Calculated properties

Calculations on the hafnium–nitrogen complex (Hf(Si)–N(O)) in alpha-quartz SiO₂ [No. 154] with HSE yield a net spin moment (charge +2) of 1 μB, a net spin moment (charge +1) of 2 μB, a net spin moment (charge 0) of 1 μB and a net spin moment (charge -1) of 0 μB. With HSE, we obtain for Al on La's site next to Zr on La's site in hexagonal La2O3 [P-3m1] (remark: the host may rearrange around Al_La–Zr_La(+2)) a net spin moment (charge +2) of 1 μB. With HSE, we obtain for the boron–nitrogen complex (B(Si)–N(O)) in tetragonal HfSiO₄ [No. 141] (remark: B_Si–N_O(+1) has rearranged away from the named sites) a net spin moment (charge +1) of 1 μB. Calculations on the fluorine–fluorine complex (Fᵢ–Fᵢ) in 4H-SiC with HSE (remark: the host may rearrange around F_i–F_i(+2)) yield a net spin moment (charge +2) of 0 μB.